Calculated properties

* RbCaGeBr5 (space group C2/c): r²SCAN+rVV10 energy offset between the first and second valence bands 0.15 eV
* Ca2MnNbO6(10-1) (space group P21/c), terminated by 2 O over O: r²SCAN Mn magnetic moment (topmost sites, within atomic spheres) 3.03 μ_B